Computed values

Formula & Space group & System & Method & Remark & Result & lab value \\
\hline
chalcopyrite ZnSiAs2 & I-42d & Ti substituting for Si, 25% Ti & HLE17 & - & theoretical maximum gap around the Fermi energy 1.087 eV; theoretical electronic gap between occupied and empty levels 1.087 eV & undoped ZnSiAs2 (chalcopyrite, I-42d): band gap 1.7 eV (300 K, direct) \\
V$_3$O$_2$F$_5$ & Immm, #71 & - & r2SCAN+U & - & ⟨V$_{Bader}$⟩(V) 8.5 Å3; ⟨V$_{Bader}$⟩(O) 13.9 Å3; ⟨V$_{Bader}$⟩(F) 15.2 Å3 & - \\
Ba$_2$PtZrO$_6$ & Fm$\bar{3}$m, #225 & platinum monovacancy (V$_{Pt}$) & r2SCAN with HSE06 band edges & further charges may be stable & unpaired electron count at charge 0 0.00; unpaired electron count at charge -3 1; unpaired electron count at charge -4 0.00 & - \\
Ag3MnBr8 & C2/m & - & r2SCAN+U+rVV10 & - & avg. Bader charge (Ag) 0.65 e; avg. Bader charge (Mn) 1.35 e; avg. Bader charge (Br) -0.41 e & - \\